Computed values

rSCAN gives Be$_{2}$TeO in P$\bar{4}$m2 (remark: doubtful: it includes the strain energy of another functional's geometry) a ΔH$_{mix}$ relative to BeTe (F$\bar{4}$3m) and BeO (F$\bar{4}$3m) of 749.3 meV per atom.